Compound  Symmetry  Method  Result
Zn4Te3Se  P-43m, cubic  r2SCAN+rVV10  vibrational contribution to the entropy at 50 K 48.8 J/(mol K); vibrational contribution to the entropy at 100 K 126.4 J/(mol K); vibrational contribution to the entropy at 200 K 241.6 J/(mol K); vibrational contribution to the entropy at 298 K 316.8 J/(mol K); vibrational contribution to the entropy at 600 K 452.8 J/(mol K); vibrational contribution to the entropy at 1000 K 554.4 J/(mol K)
Cs2NaFeF6  Fm-3m, cubic  r2SCAN+U  vibrational contribution to the entropy at 50 K 33 J/(mol K); vibrational contribution to the entropy at 100 K 102 J/(mol K); vibrational contribution to the entropy at 200 K 220 J/(mol K); vibrational contribution to the entropy at 298 K 306 J/(mol K); vibrational contribution to the entropy at 600 K 470 J/(mol K); vibrational contribution to the entropy at 1000 K 595 J/(mol K)
HgAsP  R3m  r2SCAN+rVV10  vibrational contribution to the entropy at 50 K 39.9 J/(mol K); vibrational contribution to the entropy at 100 K 69.6 J/(mol K); vibrational contribution to the entropy at 200 K 109.2 J/(mol K); vibrational contribution to the entropy at 298 K 135.9 J/(mol K); vibrational contribution to the entropy at 600 K 186.0 J/(mol K); vibrational contribution to the entropy at 1000 K 223.8 J/(mol K)
BiAl2Te4  P4/nnc  r2SCAN+rVV10  vibrational contribution to the entropy at 50 K 56.7 J/(mol K); vibrational contribution to the entropy at 100 K 127.4 J/(mol K); vibrational contribution to the entropy at 200 K 224.7 J/(mol K); vibrational contribution to the entropy at 298 K 288.4 J/(mol K); vibrational contribution to the entropy at 600 K 406.7 J/(mol K); vibrational contribution to the entropy at 1000 K 494.9 J/(mol K)
Sr2YBiO6  P2_1/c, monoclinic  r2SCAN  vibrational contribution to the entropy at 50 K 19 J/(mol K); vibrational contribution to the entropy at 100 K 69 J/(mol K); vibrational contribution to the entropy at 200 K 167 J/(mol K); vibrational contribution to the entropy at 298 K 244 J/(mol K); vibrational contribution to the entropy at 600 K 401 J/(mol K); vibrational contribution to the entropy at 1000 K 524 J/(mol K)
V2MoSiO6  P1  r2SCAN+U  vibrational contribution to the entropy at 100 K 22 J/(mol K); vibrational contribution to the entropy at 200 K 81 J/(mol K); vibrational contribution to the entropy at 298 K 142 J/(mol K); vibrational contribution to the entropy at 600 K 285 J/(mol K); vibrational contribution to the entropy at 1000 K 405 J/(mol K)
Zn4P6ON12  I-43m, cubic  r2SCAN  vibrational contribution to the entropy at 50 K 12 J/(mol K); vibrational contribution to the entropy at 100 K 58 J/(mol K); vibrational contribution to the entropy at 200 K 179 J/(mol K); vibrational contribution to the entropy at 298 K 294 J/(mol K); vibrational contribution to the entropy at 600 K 584 J/(mol K); vibrational contribution to the entropy at 1000 K 846 J/(mol K)
NiTi2O5  Cmcm  r2SCAN+U  vibrational contribution to the entropy at 50 K 4.8 J/(mol K); vibrational contribution to the entropy at 100 K 26.4 J/(mol K); vibrational contribution to the entropy at 200 K 84.8 J/(mol K); vibrational contribution to the entropy at 298 K 137.6 J/(mol K); vibrational contribution to the entropy at 600 K 256.0 J/(mol K); vibrational contribution to the entropy at 1000 K 352.8 J/(mol K)
Sr2CaMgSe4  P2/m, monoclinic  r2SCAN+rVV10  vibrational contribution to the entropy at 50 K 32.8 J/(mol K); vibrational contribution to the entropy at 100 K 108.8 J/(mol K); vibrational contribution to the entropy at 200 K 224.8 J/(mol K); vibrational contribution to the entropy at 298 K 300.0 J/(mol K); vibrational contribution to the entropy at 600 K 436.0 J/(mol K); vibrational contribution to the entropy at 1000 K 537.6 J/(mol K)
Zr2Fe3Si  P6_3/mmc, hexagonal  r2SCAN  vibrational contribution to the entropy at 50 K 6.6 J/(mol K); vibrational contribution to the entropy at 100 K 37.2 J/(mol K); vibrational contribution to the entropy at 200 K 106.8 J/(mol K); vibrational contribution to the entropy at 298 K 158.4 J/(mol K); vibrational contribution to the entropy at 600 K 257.4 J/(mol K); vibrational contribution to the entropy at 1000 K 333.0 J/(mol K)
Na2BO2(OH)  Pnma, orthorhombic  r2SCAN  vibrational contribution to the entropy at 50 K 7.7 J/(mol K); vibrational contribution to the entropy at 100 K 32.2 J/(mol K); vibrational contribution to the entropy at 200 K 82.6 J/(mol K); vibrational contribution to the entropy at 298 K 122.5 J/(mol K); vibrational contribution to the entropy at 600 K 210.0 J/(mol K); vibrational contribution to the entropy at 1000 K 286.3 J/(mol K)
YAsP4  P2_1/m, monoclinic  r2SCAN  vibrational contribution to the entropy at 50 K 11.4 J/(mol K); vibrational contribution to the entropy at 100 K 43.8 J/(mol K); vibrational contribution to the entropy at 200 K 106.2 J/(mol K); vibrational contribution to the entropy at 298 K 154.2 J/(mol K); vibrational contribution to the entropy at 600 K 250.8 J/(mol K); vibrational contribution to the entropy at 1000 K 325.8 J/(mol K)
lithium hexafluoroniobate (LiNbF6)  R-3, rhombohedral  r2SCAN  vibrational contribution to the entropy at 50 K 20.0 J/(mol K); vibrational contribution to the entropy at 100 K 61.6 J/(mol K); vibrational contribution to the entropy at 200 K 138.4 J/(mol K); vibrational contribution to the entropy at 298 K 198.4 J/(mol K); vibrational contribution to the entropy at 600 K 322.4 J/(mol K); vibrational contribution to the entropy at 1000 K 420.8 J/(mol K)
Cd2TeS  I-42d, tetragonal  r2SCAN+rVV10  vibrational contribution to the entropy at 50 K 34.4 J/(mol K); vibrational contribution to the entropy at 100 K 74.4 J/(mol K); vibrational contribution to the entropy at 200 K 130.8 J/(mol K); vibrational contribution to the entropy at 298 K 168.0 J/(mol K); vibrational contribution to the entropy at 600 K 236.0 J/(mol K); vibrational contribution to the entropy at 1000 K 286.4 J/(mol K)
Heusler Ni2ZrGa  Fm-3m, cubic  r2SCAN  vibrational contribution to the entropy at 50 K 18.4 J/(mol K); vibrational contribution to the entropy at 100 K 53.6 J/(mol K); vibrational contribution to the entropy at 200 K 109.6 J/(mol K); vibrational contribution to the entropy at 298 K 146.8 J/(mol K); vibrational contribution to the entropy at 600 K 214.8 J/(mol K); vibrational contribution to the entropy at 1000 K 265.2 J/(mol K)
CuNbO3F  P-1, triclinic  r2SCAN  vibrational contribution to the entropy at 50 K 7.8 J/(mol K); vibrational contribution to the entropy at 100 K 30.0 J/(mol K); vibrational contribution to the entropy at 200 K 79.8 J/(mol K); vibrational contribution to the entropy at 298 K 122.4 J/(mol K); vibrational contribution to the entropy at 600 K 211.8 J/(mol K); vibrational contribution to the entropy at 1000 K 285.0 J/(mol K)